r2SCAN meta-GGA predicts that VHfSi in P4/nmm, #129 has a unit-cell volume of 95.04 Å³ and a number of atoms in the cell of 6.
r2SCAN meta-GGA gives SrRhGa3 in I4mm a unit-cell volume (10 atoms) of 201.7 Å³ and a volume per atom of 20.17 Å³.
r²SCAN+rVV10 predicts that Co2BaGeP in I4mm, #107 has a unit-cell volume (Z = 2) of 183.3 Å³ and a volume per atom of 18.33 Å³.
r2SCAN meta-GGA predicts that La2MgO4 in C2/m has a unit-cell volume of 419.2 Å³ and a number of formula units Z of 4.
DFT (PBE) predicts that Zr2SF in P63/mmc, #194 has a unit-cell volume of 131.4 Å³ and a number of formula units Z of 2.
PET-OMat-S (machine-learned potential) gives HgCd3S2Se2 in Cm, #8 a unit-cell volume (16 atoms) of 451.4 Å³.
PBE+U predicts that Fe2Rh3LiO8 in R3m, #160 has a unit-cell volume (hexagonal axes, 42 atoms) of 467.0 Å³.
optB86b-vdW predicts that Cd3HgO4 in Pm-3m has a unit-cell volume (8 atoms) of 109.1 Å³.
DFT (PBEsol) predicts that YNaGe2O6 in P4/mmm, #123 has a unit-cell volume (Z = 1) of 104.5 Å³ and a volume per atom of 10.45 Å³.
DFT (PBE) gives SnPd2Li in Fm-3m, #225 a unit-cell volume of 256.2 Å³ and a number of atoms in the cell of 16.
r2SCAN meta-GGA predicts that LuLi3As2 in P-3m1, #164 has a unit-cell volume (Z = 1) of 100.8 Å³.
r2SCAN meta-GGA predicts that NbLa6O12 in R-3, #148 has a unit-cell volume (hexagonal axes) of 916.9 Å³, a number of formula units Z of 3 and a volume per atom of 16.09 Å³.
r2SCAN meta-GGA gives Heusler FeCo2Ge a unit-cell volume of 185.4 Å³ and a number of formula units Z of 4.
r²SCAN+rVV10 predicts that AcTl5Te4 in C2/m, #12 has a unit-cell volume of 720.0 Å³, a number of atoms in the cell of 20 and a volume per atom of 36.00 Å³.
r²SCAN0 predicts that gamma-PbCsI3 in Pnma, #62 has a unit-cell volume (Z = 4) of 968.6 Å³.
DFT (PBEsol) gives Zn2HgCdSe4 in R3m, #160 a unit-cell volume (hexagonal axes) of 607.9 Å³ and a number of formula units Z of 3.